Calculated properties

When Cl_O in palladium(II) selenate (C2/c) (site 8f at 0.02 0.23 0.08, in equilibrium with the phases into which the crystal would decompose) is calculated with r²SCAN with HSE06 band edges, the formation energy at the VBM for charge state +1 is 1.31 eV, the formation energy at the VBM for charge state 0 is 2.08 eV and the formation energy at the VBM for charge state -1 is 3.68 eV.

We ran r²SCAN with HSE06 band edges on Cd vacancy in Cu2CdGeTe2S2 (C2) (in the growth that favours it most) and found that its formation energy at the VBM for charge state 0 is 1.59 eV, its formation energy at the VBM for charge state -1 is 1.67 eV and its formation energy at the VBM for charge state -2 is 1.81 eV.

When Hᵢ in BiSiTe₃ (P-31m) (in the growth that favours it most) is calculated with r²SCAN+rVV10 with HSE06 band edges, the formation energy at the VBM for charge state +1 is 1.28 eV and the formation energy at the VBM for charge state -1 is 2.04 eV.

When Oᵢ in Ti₄Ba₂O₉F₂ (C2/m) (in the growth that favours it most) is calculated with r²SCAN with HSE06 band edges (remark: further charges may be stable), the formation energy at the VBM for charge state +2 is 0.26 eV, the formation energy at the VBM for charge state 0 is 1.97 eV, the formation energy at the VBM for charge state -1 is 4.79 eV and the formation energy at the VBM for charge state -2 is 6.99 eV.

We ran r²SCAN+rVV10 with HSE06 band edges on F vacancy in PtOF2 (Pca21) (site 4a at 0.15 0.38 0.12, in equilibrium with the phases into which the crystal would decompose) (remark: further charges may be stable) and found that its formation energy at the VBM for charge state 0 is 0.43 eV.

When C_Si in antifluorite dimagnesium silicide (in the growth that favours it most) is calculated with r²SCAN with HSE06 band edges, the formation energy at the VBM for charge state 0 is 1.66 eV.

When Li_Mg in magnesium thioaluminate (R-3m) (in the growth that favours it most) is calculated with r²SCAN+rVV10 with HSE06 band edges, the formation energy at the VBM for charge state 0 is 1.46 eV and the formation energy at the VBM for charge state -1 is 2.23 eV.

We ran r²SCAN with HSE06 band edges on Ta vacancy in double perovskite Ba2ScTaO6 (Fm-3m) (in the growth that favours it most) and found that its formation energy at the VBM for charge state +2 is 3.38 eV, its formation energy at the VBM for charge state 0 is 6.16 eV, its formation energy at the VBM for charge state -1 is 7.59 eV and its formation energy at the VBM for charge state -5 is 14.82 eV.

When Va_S in ordered Hg₀.₅Zn₀.₅S (Pmn2₁) (site 2a at 0 0.11 0.61, in the growth that favours it most) is calculated with r²SCAN with HSE06 band edges, the formation energy at the VBM for charge state +2 is -0.22 eV, the formation energy at the VBM for charge state 0 is 0.74 eV, the formation energy at the VBM for charge state -1 is 2.54 eV and the formation energy at the VBM for charge state -2 is 4.13 eV.

When Hᵢ in InAsS₃ (Pnma) (in the growth that favours it most) is calculated with r²SCAN+rVV10 with HSE06 band edges (remark: further charges may be stable), the formation energy at the VBM for charge state +1 is -0.52 eV and the formation energy at the VBM for charge state -1 is 2.56 eV.

We ran r²SCAN with HSE06 band edges on K on Ba's site in Ba2CaPd3O6 (Fmmm) (site 8h at 0 0.23 0, in the growth that favours it most) (remark: further charges may be stable) and found that its formation energy at the VBM for charge state -1 is 1.16 eV.

When Mg_In in GaInS₃ (Cmc2₁) (in the growth that favours it most) is calculated with r²SCAN+rVV10 with HSE06 band edges (remark: further charges may be stable), the formation energy at the VBM for charge state +3 is 0.53 eV, the formation energy at the VBM for charge state +1 is 0.63 eV, the formation energy at the VBM for charge state 0 is 1.15 eV and the formation energy at the VBM for charge state -1 is 1.76 eV.

When Va_Ge in Hg₂GeO₄ (Fddd) (in equilibrium with the phases into which the crystal would decompose) is calculated with r²SCAN+rVV10 with HSE06 band edges (remark: further charges may be stable), the formation energy at the VBM for charge state -3 is 12.06 eV.

When Va_P in monoclinic zinc diphosphide (site 4e at 0.38 0.57 0.72, in the growth that favours it most) is calculated with r²SCAN with HSE06 band edges, the formation energy at the VBM for charge state 0 is 2.15 eV.

When Mg_Sc in scandium sesquiselenide (Fddd) (site 16g at 0.12 0.12 0.38, in the growth that favours it most) is calculated with r²SCAN with HSE06 band edges, the formation energy at the VBM for charge state 0 is 0.90 eV and the formation energy at the VBM for charge state -1 is 0.92 eV.

When O on As's site in Sr3SnAs4 (Pnma) (site 4c at 0.18 0.25 0.79, in the growth that favours it most) is calculated with r²SCAN+rVV10 with HSE06 band edges, the formation energy at the VBM for charge state +1 is 0.52 eV and the formation energy at the VBM for charge state -1 is 1.77 eV.